{"compound": "cubic TaAlBa2O6", "space_group": "Fm-3m, cubic", "method": "r²SCAN", "energy of formation [eV/atom]": -3.31}
{"compound": "orthorhombic NiScY", "space_group": "Fmmm, orthorhombic", "method": "PBE", "energy of formation [eV/atom]": -0.24}
{"compound": "orthorhombic TiCs2S4", "space_group": "C2221, orthorhombic", "method": "r²SCAN+rVV10", "energy of formation [eV/atom]": -1.40}
{"compound": "hexagonal Li3SO4I", "space_group": "P63mc, hexagonal", "method": "r²SCAN", "energy of formation [eV/atom]": -1.84}
{"compound": "hexagonal SnThB", "space_group": "P63/mmc, hexagonal", "method": "PBE", "energy of formation [eV/atom]": 0.01}
{"compound": "tetragonal MoCrSr2O5", "space_group": "I4mm, tetragonal", "method": "r²SCAN", "energy of formation [eV/atom]": -2.47}
{"compound": "ScYAl2O6", "space_group": "P4/mmm", "method": "r²SCAN+rVV10", "remark": "doubtful: it includes the strain energy of another functional's geometry", "energy of formation [eV/atom]": -3.46}
{"compound": "Mg2IrPt2Zn", "space_group": "P3m1", "method": "r²SCAN", "energy of formation [eV/atom]": -0.65}